crystal	space group	functional	volume of the unit cell [Å³]	number of formula units Z
Al3Pt2TiW2	P4mm	MACE-MPA-0 (machine-learned potential)	121.0	1